{"formula": "GdFeO3-type barium zirconium sulfide", "xc": "G0W0 from r2SCAN (with r2SCAN's spin-orbit coupling added)", "calculated least direct gap by G0W0 with spin-orbit coupling [eV]": 1.90, "calculated excess of the least direct gap over the band gap by G0W0 with spin-orbit coupling [eV]": 0.00}
{"formula": "RhPd3La4", "sg": "Cm, No. 8", "case": "Cm ordered phase", "xc": "DFT (r2SCAN)", "lattice constant a [Å]": 7.932, "lattice constant b [Å]": 9.209, "lattice constant c [Å]": 5.862, "density [g/cm³]": 8.101, "mean distance to the nearest neighbour [Å]": 2.964}
{"formula": "RbZn4B3O9", "sg": "P2/c, No. 13", "case": "(101) slab, outermost layer 2 O, subsurface Zn and B", "xc": "DFT (r2SCAN)", "surface energy [J/m2]": 0.84}
{"formula": "GaZn9Ag2", "sg": "P4/mmm, No. 123", "xc": "DFT (r2SCAN)", "width of hyperbolic range [eV]": 0.00, "mean interband ε2 from 800 to 2500 nm": 62}
{"formula": "Ac2Zr2O7", "sg": "Fd-3m", "case": "at 600 K", "xc": "DFT (r2SCAN)", "cubic forces at classical thermal displacements percent of harmonic": 19, "four phonon percent of heat carrying phonons scattering": 17, "tunnelling percent of conductivity": 39}
{"formula": "IrRh2", "sg": "Immm, No. 71", "xc": "DFT (r2SCAN)", "shear modulus [GPa]": 188, "Young's modulus [GPa]": 470}
{"formula": "PbAg2SrS4", "sg": "I-42m, No. 121", "xc": "DFT (r2SCAN)", "density of states within about 0.2 eV of the Fermi level [states/eV per atom]": 0.558}
{"formula": "Cs2GeCl5I", "sg": "I4mm, No. 107", "case": "under biaxial strain of +1.5% in the (110) plane, other dimensions fixed", "xc": "HISS", "calculated smallest direct gap [eV]": 2.642}
{"formula": "RhPdAgO4", "sg": "Imma, No. 74", "case": "(110) slab, outermost layer 2 O, subsurface PdRh, from the bulk band edges", "xc": "DFT (r2SCAN)", "surface ionization energy [eV]": 5.59}
{"formula": "Ca3MgFe2C6O18", "sg": "P-1, No. 2", "xc": "r2SCAN+U", "vibrational free energy (50 K) [meV/atom]": 103, "vibrational free energy (100 K) [meV/atom]": 102, "vibrational free energy (200 K) [meV/atom]": 94, "vibrational free energy (298 K) [meV/atom]": 80, "vibrational free energy (600 K) [meV/atom]": 7, "vibrational free energy (1000 K) [meV/atom]": -139}
{"formula": "Zr4IrCu", "sg": "Cmmm", "xc": "DFT (r2SCAN)", "volume [Å³/atom]": 19.3}
{"formula": "hexagonal lanthana", "sg": "P-3m1, No. 164", "case": "N_O-H_i pair", "xc": "PBE0", "remark": "N_O–H_i(+5) may not be converged; N_O(+4) may not be converged", "binding energy (positive if they attract) (N_O(+4) + H_i(+1) → N_O–H_i(+5)) [eV]": -0.30}
{"formula": "sodium diselenide (Na2Se2)", "sg": "P6_3/mmc, No. 194", "case": "(10-10) slab, outermost layer Na (out of NaSe2), subsurface 2 Se (out of NaSe2) and 2 Na, from the bulk band edges", "xc": "r2SCAN+rVV10", "surface electron affinity [eV]": 2.64}
{"formula": "GaYGe", "sg": "I4_1md, No. 109", "xc": "DFT (r2SCAN)", "permittivity at 633 nm (ε1)": -1.6, "permittivity at 633 nm (ε2)": 22}
{"formula": "GeTe2", "sg": "P-3m1", "xc": "r2SCAN+D4", "bulk modulus [GPa]": 58}
{"formula": "RuPt4NiGe4", "sg": "Amm2", "case": "neutral Pt vacancy (site 2 of 2), 30-atom cell, from the pure elements", "xc": "vdW-DF2", "remark": "doubtful: it includes the strain energy of another functional's geometry", "defect formation energy [eV]": -0.50}
{"formula": "PdVZr2N", "sg": "P4/mmm, No. 123", "xc": "DFT (r2SCAN)", "mean interband ε2 from 800 to 2500 nm": 28}
{"formula": "InPt4Nd", "sg": "F-43m, No. 216", "xc": "DFT (r2SCAN)", "field gradient Vzz (Nd) [×10²¹ V/m²]": 0.00, "field gradient Vzz (In) [×10²¹ V/m²]": 0.00}
{"formula": "NbWSi", "sg": "Pmmn, No. 59", "xc": "hybrid DFT (HSE06)", "calculated band gap [eV]": 0.00}
{"formula": "tavorite lithium vanadium fluorophosphate", "xc": "r2SCAN+U", "mean on site force constant (Li) [N/m]": 51, "mean on site force constant (V) [N/m]": 365, "mean on site force constant (P) [N/m]": 990, "mean on site force constant (O) [N/m]": 347, "mean on site force constant (F) [N/m]": 139}
{"formula": "AuN2Te", "sg": "P-1", "xc": "HSE06 with spin–orbit coupling", "undoped Seebeck coefficient (600 K) [μV/K]": -99, "undoped Seebeck coefficient (900 K) [μV/K]": -92}
{"formula": "AlGaZn2Ti2", "sg": "P-6m2, No. 187", "xc": "DFT (r2SCAN)", "states at the Fermi level per eV per atom of its element (Ti 3d)": 0.85, "states at the Fermi level per eV per atom of its element (Zn 3d)": 0.013, "states at the Fermi level per eV per atom of its element (Ga 4s)": 0.005, "states at the Fermi level per eV per atom of its element (Ga 4p)": 0.069, "states at the Fermi level per eV per atom of its element (Al 3p)": 0.094}
{"formula": "amorphous LaAlO3", "case": "Sb on Al's site, mean over sites", "xc": "hybrid DFT (HSE06)", "remark": "this method missed its lab check; a learned potential made the glass", "vertical level above valence band (charge 0 to +1) [eV]": 0.54, "vertical level below conduction band (charge 0 to +1) [eV]": 4.74, "vertical level above valence band (charge -1 to 0) [eV]": 2.11, "vertical level below conduction band (charge -1 to 0) [eV]": 3.16}
{"formula": "K8Br5Cl3", "sg": "R-3m", "xc": "r2SCAN+rVV10", "electrons per atom (filled shells, K 3p)": 6.0, "band centre from the valence band top (filled shells, K 3p) [eV]": -11.37, "electrons per atom (filled shells, Br 4p)": 5.8, "band centre from the valence band top (filled shells, Br 4p) [eV]": -0.47, "electrons per atom (filled shells, Cl 3p)": 5.8, "band centre from the valence band top (filled shells, Cl 3p) [eV]": -0.94}
{"formula": "LaCrO5H", "sg": "P2_1/c, No. 14", "xc": "DFT (r2SCAN)", "quadrupole coupling size (Cr) [MHz]": 3.47, "highest NQR line (Cr) [MHz]": 1.96, "field gradient Vzz (H) [×10²¹ V/m²]": 4.25, "field gradient's asymmetry (H)": 0.02, "quadrupole coupling size (H) [MHz]": 0.294, "highest NQR line (H) [MHz]": 0.222}
{"formula": "Mo3NaCs2O9F3", "sg": "R3, No. 146", "case": "(20-25) slab", "xc": "r2SCAN+rVV10", "surface energy [J/m2]": 0.48}
{"formula": "ytterbium oxysulfide (Yb2O2S)", "sg": "P-3m1, No. 164", "xc": "PBEsol+U", "highest polar longitudinal frequency [cm-1]": 533}
{"formula": "Zn2Cu2Mg3P4", "sg": "P-3m1, No. 164", "xc": "r2SCAN with spin–orbit coupling", "remark": "The undoped crystal's own electrons and holes change the coefficient by 10 μV/K or more up to 10²⁰ per cm³ at 300 K, up to 10²⁰ at 600 K and up to 10²⁰ at 900 K, and the second set's often at heavier doping and lower temperature too. Those values, of which some even have their sign reversed, hang on the overlap, and on giving electrons and holes the same relaxation time. r2SCAN can close a real gap. HSE06 gives these bands a gap of 0.13 eV", "undoped Seebeck coefficient (300 K) [μV/K]": -7, "undoped Seebeck coefficient (600 K) [μV/K]": -13, "undoped Seebeck coefficient (900 K) [μV/K]": -15}
{"formula": "MoBaLiN3", "sg": "Cmcm, No. 63", "xc": "DFT (r2SCAN)", "energy of formation [eV/atom]": -0.88}
{"formula": "Ir2RuV3", "sg": "P4/mmm, No. 123", "xc": "DFT (r2SCAN)", "colour CIELAB (L*)": 83, "colour CIELAB (a*)": -1, "colour CIELAB (b*)": 1, "colour CIELAB (C*)": 2}
{"formula": "LiGaV4O8", "sg": "I-4", "xc": "r2SCAN+U", "mean Bader charge (Li) [e]": 0.90, "mean Bader charge (Ga) [e]": 1.95, "mean Bader charge (V) [e]": 1.92, "mean Bader charge (O) [e]": -1.31}
{"formula": "TiHfGe2O8", "sg": "Cm, No. 8", "case": "Ge_i^× center, pure-element reservoirs, 36-atom supercell", "xc": "DFT-PBEsol", "defect formation energy [eV]": 3.93}